Computed values

[DFT (r2SCAN)] Mg3TiRh4 (space group R-3m): volume of the unit cell (hexagonal axes) = 350.7 Å³, number of formula units Z = 3
[HSE06+D3] CaMg2Bi2 (space group P-3m1): volume of the unit cell = 140.8 Å³, number of atoms in the cell = 5
[DFT (r2SCAN)] Sr3SbBr3 (space group Pmma): volume of the unit cell (14 atoms) = 537.9 Å³
[HISS] SrCaPd2Ga4Si2 (space group C2): volume of the unit cell = 374.6 Å³, number of formula units Z = 2
[DFT (PBE)] thiospinel CoNi2S4: volume of the unit cell (56 atoms) = 829.7 Å³
[hybrid DFT (HSE06)] MnNiCu2 (space group I-4m2): volume of the unit cell (8 atoms) = 99.54 Å³
[DFT (r2SCAN)] Mg3Au4Zn (space group Im-3m): volume of the unit cell = 271.4 Å³, number of formula units Z = 2
[DFT (PBEsol)] Hf2TaVC4 (space group I4/mmm): volume of the unit cell (16 atoms) = 177.3 Å³, volume per atom = 11.08 Å³
[revPBE+D3] chalcopyrite MgSiAs2 (space group I-42d): volume of the unit cell = 376.4 Å³, number of atoms in the cell = 16
[PET-OMAD-S (machine-learned potential)] Ba4TeSe3 (space group Im-3m): volume of the unit cell (16 atoms) = 510.6 Å³, volume per atom = 31.91 Å³
[DFT (PBEsol)] KScO2 (space group P63/mmc): volume of the unit cell (8 atoms) = 107.2 Å³
[DFT (r2SCAN)] zinc-blende InSb (space group F-43m): volume of the unit cell (8 atoms) = 281.9 Å³, volume per atom = 35.24 Å³
[DFT (PBEsol)] YScZn6 (space group P4/mmm): volume of the unit cell (8 atoms) = 136.9 Å³, volume per atom = 17.11 Å³
[r²SCAN+U+rVV10] CrTiF8 (space group P-1): volume of the unit cell (Z = 4) = 484.8 Å³
[DFT (r2SCAN)] Ti5VN4 (space group Pmmm): volume of the unit cell (10 atoms) = 110.1 Å³, volume per atom = 11.01 Å³
[hybrid DFT (HSE06)] TaW3N4 (space group C2): volume of the unit cell (16 atoms) = 163.1 Å³